Computed values

CsFe2P4 (Fddd) | r²SCAN | volume of the conventional unit cell (Z = 8) 1070 Å³
Ca₃Ag₃AsP₂ (P6̄) | r²SCAN | volume of the conventional unit cell (9 atoms) 183.9 Å³
Co₂PtNiAlSi (I2₁2₁2₁) | HSE | volume of the conventional unit cell (Z = 4) 316.0 Å³
AuAl (Cmmm) | r²SCAN | volume of the conventional unit cell 67.50 Å³ | number of formula units Z 2
KLaHfO₄ (P4/nmm) | revPBE | volume of the conventional unit cell 231.5 Å³ | number of atoms in the cell 14
Ni₂B (dinickel boride) (I4/mcm) | MACE-MPA-0 (machine-learned potential) | volume of the conventional unit cell 105.9 Å³ | number of atoms in the cell 12
K₄MgAsP (R3m) | PET-OMat-S (machine-learned potential) | volume of the conventional unit cell (hexagonal axes, 21 atoms) 808.6 Å³
BaPO₃ (P2₁/c) | GGA-PBE | volume of the conventional unit cell (20 atoms) 365.8 Å³
NiFe (Cm) | MEAM (force field) | volume of the conventional unit cell (Z = 8) 184.3 Å³
CaNiGe (P4/nmm) | GGA-PBEsol | volume of the conventional unit cell 112.0 Å³ | number of formula units Z 2
Li (lithium) (Fm3̄m) | GGA-PBEsol | volume of the conventional unit cell 80.13 Å³ | number of atoms in the cell 4
Ru₄Al₃Ge (Im3̄m) | r²SCAN | volume of the conventional unit cell 212.0 Å³ | number of atoms in the cell 16 | volume per atom 13.25 Å³
Sr₂Ca₃F₁₀ (R3̄m) | r²SCAN | volume of the conventional unit cell (hexagonal axes) 652.5 Å³ | number of formula units Z 3
ZrTi3N4Cl4 (Cmm2) | PBE+D3(BJ) | volume of the conventional unit cell (24 atoms) 414.6 Å³
ZrSi₅N₈ (Pm) | GFN1-xTB (tight binding) | volume of the conventional unit cell (Z = 1) 168.2 Å³
C₁₇H₁₇N₃O₃ (P1̄) | r²SCAN+rVV10 | volume of the conventional unit cell 701.6 Å³ | number of formula units Z 2
RbCdPO₄ (I4̄) | optB88-vdW | volume of the conventional unit cell (14 atoms) 267.3 Å³
rhombohedral bismuth | MACE-MPA-0 (machine-learned potential) | volume of the conventional unit cell (hexagonal axes, 6 atoms) 221.8 Å³
matlockite-type BaFCl (P4/nmm) | GGA-PBEsol | volume of the conventional unit cell (Z = 2) 136.6 Å³
Ta3Al2SiC5 (P1) | MACE-MPA-0 (machine-learned potential) | volume of the conventional unit cell (Z = 1) 125.3 Å³ | volume per atom 11.39 Å³
Nb₃Ag (Pm3̄m) | PBE+SOC | volume of the conventional unit cell 72.34 Å³ | number of formula units Z 1
AgZnInS₃ (Cm) | r²SCAN | volume of the conventional unit cell (Z = 2) 273.6 Å³
tetragonal TlS (I4/mcm) | r²SCAN | volume of the conventional unit cell 428.1 Å³ | number of atoms in the cell 16
TiWAl (P6₃/mmc) | PET-MAD-S 1.6 (machine-learned potential) | volume of the conventional unit cell (Z = 2) 93.35 Å³
CaAl₂Se₄ (I4̄) | r²SCAN+D3(BJ) | volume of the conventional unit cell 360.8 Å³ | number of formula units Z 2
Ge₃Sb₂Se₃Te₃ (C2/m) | optB88-vdW | volume of the conventional unit cell 635.7 Å³ | number of atoms in the cell 22
SrAl₂HfO₆ (Imm2) | PET-OMat-S (machine-learned potential) | volume of the conventional unit cell 211.8 Å³ | number of formula units Z 2
Sc₂HfSi (I4₁) | r²SCAN | volume of the conventional unit cell 2668 Å³ | number of formula units Z 32
Ca3SnO (R-3m) | HSE | volume of the conventional unit cell (hexagonal axes, Z = 9) 1035 Å³
LiAg₅Au₄ (Cmmm) | r²SCAN | volume of the conventional unit cell (20 atoms) 339.2 Å³
MnCo₂CuInSi (P4/nmm) | r²SCAN | volume of the conventional unit cell 162.2 Å³ | number of atoms in the cell 12
Cd₂EuSb₂ (P3̄m1) | GGA-PBEsol | volume of the conventional unit cell 142.1 Å³ | number of atoms in the cell 5